crystal  space group  case  functional  remark  r2SCAN H₂O(g) dissociative chemisorption barrier [eV]  energy barrier for H₂O dissociation from the molecularly adsorbed state (r²SCAN) [eV]  transition-state energy ETS for dissociative adsorption of H₂O (r²SCAN) [eV]
Zr5As2Te4  C2/m  (20-1) surface  r²SCAN  on (20−1), O next to Zr, H to As and Zr  0.42  1.20  0.421